* LuTaB4 (Immm): r²SCAN N_5d(EF) of Lu in states/(eV·Lu atom) 0.14, N_4f(EF) of Lu in states/(eV·Lu atom) 0.008, N_5d(EF) of Ta in states/(eV·Ta atom) 0.36, N_2p(EF) of B in states/(eV·B atom) 0.046